DFT results

1. Ag2 Si1 Te4 Zn1 [I-42m]: r2SCAN+rVV10 energy of formation -0.16 eV per atom
2. TiICl2 [P-1]: r2SCAN+U+rVV10 nearest neighbours (Ti–Cl) 2.38 Å, nearest neighbours (Ti–I) 2.79 Å
3. K3 Np2 Te6 Y1 [C2/m]: r2SCAN+rVV10 electrons per atom (filled shells, K 3p) 6.0, band centre from the valence band top (filled shells, K 3p) -14.18 eV, electrons per atom (filled shells, Y 4d) 1.8, electrons per atom (filled shells, Np 6d) 1.9, electrons per atom (filled shells, Np 5f) 4.2, band centre from the valence band top (filled shells, Np 5f) -0.53 eV
4. Ag5PTe2S4 [Amm2]: HSE06+SOC undoped Seebeck coefficient (300 K) -52 μV/K, undoped Seebeck coefficient (600 K) -36 μV/K, undoped Seebeck coefficient (900 K) -30 μV/K
5. TmPtSi [Pnma]: r²SCAN reflectance (450 nm) 39 %, reflectance (550 nm) 44 %, reflectance (633 nm) 43 %, reflectance (650 nm) 43 %
6. CaZnBr4 [Cmcm]: r2SCAN+rVV10 field gradient Vzz (Ca) -1.20 ×10²¹ V/m², field gradient's asymmetry (Ca) 0.26, quadrupole coupling size (Ca) 1.18 MHz, highest NQR line (Ca) 0.251 MHz, field gradient Vzz (Zn) -5.00 ×10²¹ V/m², field gradient's asymmetry (Zn) 0.30
7. glassy Fe–Co–Y (66 at.% Fe, 20 at.% Co and 14 at.% Y): r²SCAN (remark: a learned potential made the glass; this method failed its lab check) vibrational thermal conductivity at 300 K 0.70 W/(m K)
8. Ca2 Si1 Zn5 [Cmcm]: r²SCAN plasma frequency 3.73 eV, rms Fermi velocity 4.46 ×10⁵ m/s, resistivity times mean free path 16.9 ×10⁻¹⁶ Ω m², lowest plasma frequency 3.12 eV, highest plasma frequency 4.27 eV, resistivity times mean free path along best axis 14.1 ×10⁻¹⁶ Ω m²
9. BaGe2As2 [P42mc], P on As's site, in the growth that favours it most: r2SCAN+rVV10 with HSE06 band edges formation energy with Fermi level at valence band top (charge 0) 0.06 eV
10. Cu1 Ge1 La3 S7 [P63], vacant Ge site, optimal growth conditions for forming the defect: r2SCAN with HSE06 band edges formation energy with Fermi level in mid gap 2.11 eV
11. Al8 Ca1 Cu4 [I4/mmm], neutral vacant Cu site, Cu-rich: r²SCAN defect formation energy 1.12 eV
12. Ge2 Sn1 Te1 Zr2 [Cmcm]: r²SCAN density 7.39 g/cm³, cohesive energy 4.75 eV/atom, states at Fermi level 0.244 per eV per atom